DFT results

| crystal | space group | method | remark | total spin moment [μB/formula unit] |
|---|---|---|---|---|
| RbThTi₂O₆ | Pm3̄m, cubic | r²SCAN | the magnetic order is undecided | 1.0 |
| TaPd₆In | P4/mmm, tetragonal | r²SCAN | - | 0.00 |
| Cu₂CdSiS₄ | Pc, monoclinic | r²SCAN | - | 0.00 |
| LiSbCr2O6 | Cmm2 | PBE+U | another spin order may be lower | 4.0 |
| Li₃UO₄ | I4/mmm, tetragonal | GGA-PBEsol | other calculations of this phase find no net moment | 1.00 |
| La₈RuV₇O₃₂ | P1, triclinic | HSE | the magnetic order is undecided | 1.00 |
| KFeSe₂ | C2/c, monoclinic | GGA-PBE | not the ground state | 2.91 |
| CuV₂Te₄ | Pm, monoclinic | r²SCAN | - | 3.65 |
| La2Hf3O9 | C2/c | r²SCAN | - | 0.00 |
| InHf₂S₄ | P2/m, monoclinic | r2SCAN+rVV10 | - | 0.00 |
| CsGeBr₂Cl | Cmc2₁, orthorhombic | r2SCAN+rVV10 | - | 0.00 |
| Mn2GeI6 | P-31m | SOGGA11-X | other calculations of this phase find no net moment | 10.00 |